{"formula": "YTiO3", "sg": "Cc", "xc": "r²SCAN+U", "Curie Weiss temperature [K]": -0.90, "experimental value": "YTiO3 (Pnma): Curie-Weiss temperature 33 K (magnetic susceptibility)"}
{"formula": "benitoite-type BaSi4O9", "xc": "DFT (r2SCAN)", "highest phonon frequency [cm-1]": 1177, "mean phonon frequency [cm-1]": 520, "Debye temperature of the mean phonon frequency [K]": 997, "widest phonon gap [cm-1]": 124, "zero point energy [meV/atom]": 96.6, "isochoric specific heat at 298 K [J/(g K)]": 0.549}
{"formula": "Mg2FeH6 (magnesium iron hydride)", "sg": "Fm-3m", "case": "calculated at 300 K", "xc": "DFT (r2SCAN)", "frequency below which heat is carried (50%) [cm-1]": 130, "frequency below which heat is carried (90%) [cm-1]": 285}
{"formula": "BiCrAsO6", "sg": "C2", "xc": "r²SCAN+U", "isochoric specific heat at 298 K [J/(g K)]": 0.381}
{"formula": "Na2Mn3Cl8", "sg": "R-3m", "case": "(11-23) surface, ending in 0.5 Cl (out of 2 Cl) over half a plane of Mn, 1.5 Cl (out of 2 Cl) and Cl", "xc": "r²SCAN+U", "outer atoms move out from slab middle (Cl) [Å]": -0.05}
{"formula": "Sr2CaAl3", "sg": "P4/mmm", "xc": "DFT-PBEsol", "lowest optical phonon at the zone centre (negative if imaginary) [cm⁻¹]": 83.83}
{"formula": "C54 titanium disilicide", "xc": "DFT (r2SCAN)", "electrons per atom (filled shells, Ti 3d)": 3.2, "band centre from the Fermi level (filled shells, Ti 3d) [eV]": -1.90, "electrons per atom (filled shells, Si 3p)": 2.8, "band centre from the Fermi level (filled shells, Si 3p) [eV]": -4.00}
{"formula": "YHf2Zn6", "sg": "P6/mmm", "xc": "DFT (r2SCAN)", "wavelength (dip in reflectance) [nm]": 400, "reflectance (dip in reflectance) [%]": 36}
{"formula": "NiAs-type scandium monotelluride", "xc": "DFT (r2SCAN)", "volume [Å³/atom]": 25.7}
{"formula": "Rb3CrBr6", "sg": "R-3c", "xc": "r²SCAN+U+rVV10", "Curie temperature [K]": 1.1, "mean field temperature [K]": 1.6, "Curie Weiss temperature [K]": 1.6, "magnon bandwidth [meV]": 0.53}
{"formula": "Pb2HfO6", "sg": "P4_2/mnm", "xc": "hybrid DFT (HSE06)", "theoretical least direct gap [eV]": 2.10, "theoretical band gap with spin-orbit coupling [eV]": 2.14, "theoretical least direct gap with spin-orbit coupling [eV]": 2.14}
{"formula": "G-phase Zr6Co16Si7", "xc": "DFT (r2SCAN)", "remark": "metallic, and in good metals electrons carry most of the heat", "bulk over shear modulus": 1.63, "longitudinal sound speed [km/s]": 6.81, "transverse sound speed [km/s]": 3.96, "mean sound speed [km/s]": 4.39, "Debye temperature [K]": 560, "minimum lattice thermal conductivity [W/(m K)]": 1.5}